Computed values

| formula | space group | method | largest shear thickness coupling k2 [%] | largest clamped film e31f [C/m²] | largest harvesting figure [GPa] |
|---|---|---|---|---|---|
| cristobalite-type PON | #24 | r2SCAN | 2.4 | 0.42 | 3.2 |